Calculated properties

With DFT-PBEsol, we obtain for Na2Cd2F4BrCl (I4mm, no. 107) (remark: doubtful) a harmonic mean of the directional hole effective masses of 2.130 mₑ.
Calculations on PbSrInSbO6 (F-43m) with DFT-PBEsol (remark: doubtful) yield a harmonic mean of the directional hole effective masses of 1.206 mₑ.
With DFT-PBEsol, we obtain for CsRbNa2Se2 (P4mm, no. 99) a harmonic mean of the directional hole effective masses of 1.053 mₑ, a Voigt–Reuss–Hill shear modulus of 10.19 GPa, a Hill-averaged Young's modulus of 26.21 GPa, a C11 of 37.68 GPa and a C12 of 7.32 GPa.
Calculations on Sr2LuSbO6 (C2/m, no. 12) with DFT-r2SCAN (remark: doubtful) yield a harmonic mean of the directional hole effective masses of 1.409 mₑ.
With rev-vdW-DF2, we obtain for InGaAlS3 (Cm, no. 8) a harmonic mean of the directional hole effective masses of 0.966 mₑ.
With DFT-r2SCAN, we obtain for Zn2CdTeO6 (R3) (remark: doubtful) a harmonic mean of the directional hole effective masses of 1.969 mₑ.
With DFT (LDA), we obtain for Cu2ZnSiS2Se2 (Fmm2, no. 42) (at p = 4 GPa) a harmonic mean of the directional hole effective masses of 0.392 mₑ.
With WC, we obtain for RbIrS2 (R3m, no. 160) a harmonic mean of the directional hole effective masses of 0.944 mₑ.